Simulation summary

rhombohedral InBiSe₂ in No. 160 by r2SCAN+rVV10 → selenium 4p occupation number per atom 4.5, centre of gravity of the occupied Se 4p states with respect to the top of the valence band -3.10 eV
triclinic Be₂MgKF₈ in No. 2 by r2SCAN shifted to the HSE06 gap → calculated absorption onset energy minus bandgap 0.13 eV, threshold energy for direct absorption of 10 per micrometer 3.26 eV, α_dir(589 nm) 0.00 per μm, ideal solar cell efficiency η (thickness L = 0.5 μm, direct absorption) 3.9 %
hexagonal Ir₃SrB₂ in No. 191 by r²SCAN → reflectivity (450 nm) 44 %, reflectivity (550 nm) 46 %, reflectivity (633 nm) 42 %, reflectivity (650 nm) 42 %
orthorhombic InPd₂Mg in No. 63 by r²SCAN → interband contribution to ε2 at 0.5 eV 58, interband contribution to ε2 at 0.75 eV 21, interband contribution to ε2 at 1 eV 8.6, interband contribution to ε2 at 1.25 eV 4.6, interband contribution to ε2 at 1.5 eV 3.0, interband contribution to ε2 at 2 eV 3.9